Task: estimate the LDA+U result for Sc2CuO (R3m, rhombohedral).
Answer: unit-cell volume (hexagonal axes) 165.1 Å³ and number of formula units Z 3

Q: What does DFT (r2SCAN) give for WTa2Ti (Fm-3m, cubic)?
A: The unit-cell volume (16 atoms) is 273.8 Å³.

Task: estimate the PET-MAD-S 1.6 (machine-learned potential) result for PbCaF4 (P4/mmm, tetragonal).
Answer: unit-cell volume (Z = 1) 92.54 Å³

Q: What does DFT (PBEsol) give for tantalum carbide (F-43m, cubic)?
A: The unit-cell volume is 109.9 Å³ and the number of atoms in the cell is 8.

Task: estimate the Stillinger-Weber (force field) result for ordered Cd0.75Hg0.25Se (Pm, monoclinic).
Answer: unit-cell volume (8 atoms) 222.4 Å³

Q: What does DFT (r2SCAN) give for Ag5RhY6 (Cmmm, orthorhombic)?
A: The unit-cell volume is 555.4 Å³ and the number of formula units Z is 2.

Task: estimate the PW91 result for Cu2La (P6/mmm, hexagonal).
Answer: unit-cell volume 63.04 Å³ and number of atoms in the cell 3

Task: estimate the r2SCAN+rVV10 result for CaBaNI (R3m, rhombohedral).
Answer: unit-cell volume (hexagonal axes) 317.9 Å³ and number of atoms in the cell 12

Task: estimate the MACE-MPA-0 (machine-learned potential) result for GdCu5 (P6/mmm).
Answer: unit-cell volume (Z = 1) 92.28 Å³

Task: estimate the GFN1-xTB (tight binding) result for CuRu7 (Cmm2, orthorhombic).
Answer: unit-cell volume 226.0 Å³ and number of formula units Z 2

Q: What does DFT (r2SCAN) give for Ti5RbN6 (P-3m1, trigonal)?
A: The unit-cell volume (12 atoms) is 130.1 Å³.

Q: What does DFT (PBEsol) give for TaVO2Se2 (Cmmm, orthorhombic)?
A: The unit-cell volume is 184.3 Å³ and the number of atoms in the cell is 12.

Task: estimate the DFT (r2SCAN) result for Hf3Li14Rb2O14 (Immm, orthorhombic).
Answer: unit-cell volume (Z = 2) 701.6 Å³

Q: What does PET-MAD-S 1.6 (machine-learned potential) give for PtLuP (P-6m2, hexagonal)?
A: The unit-cell volume is 53.64 Å³ and the number of atoms in the cell is 3.

Q: What does DFT (r2SCAN) give for BiKF4 (I41/amd, tetragonal)?
A: The unit-cell volume is 389.0 Å³ and the number of atoms in the cell is 24.

Q: What does DFT (PBE) give for GaRe2 (I4/mmm, tetragonal)?
A: The unit-cell volume is 87.66 Å³, the number of formula units Z is 2 and the volume per atom is 14.61 Å³.

Task: estimate the PET-OMAD-S (machine-learned potential) result for C15 Al2Sc.
Answer: unit-cell volume 426.3 Å³ and number of atoms in the cell 24

Task: estimate the DFT (r2SCAN) result for LaB6 (Pm-3m).
Answer: unit-cell volume (7 atoms) 71.61 Å³

Task: estimate the HSEsol result for IrCs20As3S16F8 (Amm2, orthorhombic).
Answer: unit-cell volume (96 atoms) 3380 Å³ and volume per atom 35.21 Å³

Q: What does DFT (r2SCAN) give for CsLiY2O4 (P2/m)?
A: The unit-cell volume is 252.6 Å³ and the number of formula units Z is 2.

Task: estimate the rVV10 result for PtTi2S3Se3 (P3m1, trigonal).
Answer: unit-cell volume 191.6 Å³ and number of formula units Z 1

Task: estimate the DFT (r2SCAN) result for TiHfSi2C4 (P3m1, trigonal).
Answer: unit-cell volume 98.99 Å³ and number of atoms in the cell 8

Q: What does r2SCAN+U give for IrCoO3 (P63/mmc, hexagonal)?
A: The unit-cell volume is 110.1 Å³, the number of atoms in the cell is 10 and the volume per atom is 11.01 Å³.

Task: estimate the DFT (r2SCAN) result for SnGa2CaO6 (R-3, rhombohedral).
Answer: unit-cell volume (hexagonal axes, Z = 3) 388.0 Å³

Task: estimate the DFT (r2SCAN) result for PbFCl-type barium fluorobromide.
Answer: unit-cell volume (Z = 2) 153.1 Å³

Task: estimate the DFT (PBEsol) result for Al6ZrHf (I4mm, tetragonal).
Answer: unit-cell volume 270.8 Å³ and number of formula units Z 2

Q: What does HISS give for Bi3Sr6I2Br (C2/m, monoclinic)?
A: The unit-cell volume is 967.3 Å³, the number of atoms in the cell is 24 and the volume per atom is 40.31 Å³.

Q: What does DFT (r2SCAN) give for perovskite barium stannate?
A: The unit-cell volume is 70.60 Å³ and the number of atoms in the cell is 5.

Task: estimate the r2SCAN+rVV10 result for BiHg4Sr4K8Sb3As4 (Pm, monoclinic).
Answer: unit-cell volume 738.7 Å³, number of formula units Z 1 and volume per atom 30.78 Å³

Q: What does MACE-MPA-0 (machine-learned potential) give for WTi (P4/mmm, tetragonal)?
A: The unit-cell volume is 32.42 Å³ and the number of formula units Z is 1.

Q: What does DFT (r2SCAN) give for KNb2O5 (Pnma)?
A: The unit-cell volume is 477.8 Å³ and the number of formula units Z is 4.

Task: estimate the PET-OMat-S (machine-learned potential) result for ordered ZnS0.6Te0.4 (C2, monoclinic).
Answer: unit-cell volume (20 atoms) 471.7 Å³ and volume per atom 23.59 Å³